## Sr₅Si₂P₆ in Pbam
HSE06 results
calculated least direct gap: 0.91 eV
calculated band gap with spin-orbit coupling: 0.85 eV